Formula, Functional, "Rms displacement along one axis (Zn, 0 K) [pm]", "Rms displacement along one axis (Zn, 300 K) [pm]", "Rms displacement along one axis (Se, 0 K) [pm]", "Rms displacement along one axis (Se, 300 K) [pm]"
cubic zinc selenide, r²SCAN, 4.9, 11.7, 4.2, 10.2